Calculated properties

BiSbSeTe2 (P2/m)
functional: rev-vdW-DF2
energy of mixing from Sb2SeTe2 and Bi2SeTe2 in the R-3m structure: 2.204 meV/atom